r²SCAN+rVV10 with HSE06 band edges predicts that the Sr<sub>Tb</sub> defect in Sr<sub>2</sub>TbAlSe<sub>5</sub> (Cmc2<sub>1</sub>) (remark: further charges may be stable) has a PL band width W(300 K) for electron capture by the 0 state of 0.35 eV.
r²SCAN with HSE06 band edges gives the N<sub>O</sub> defect in magnesium tantalate (MgTa<sub>2</sub>O<sub>6</sub>) (Pbcn) (on the 8d position, fractional coordinates 0.24, 0.37, 0.42) a PL band width W(300 K) for electron capture by the 0 state of 0.69 eV.
r²SCAN with HSE06 band edges gives the Mo<sub>Mg</sub> defect in Mg<sub>3</sub>MoN<sub>4</sub> (Pmn2<sub>1</sub>) (site multiplicity 4, Wyckoff letter b, coordinates 0.25, 0.33, 0.5) an emission linewidth at 300 K for hole capture by the +1 charge state of 0.54 eV.
r²SCAN with HSE06 band edges gives the La<sub>Ca</sub> defect in barytocalcite barium calcium carbonate (remark: further charges may be stable) an emission linewidth at 300 K for hole capture by the -1 charge state of 1.00 eV.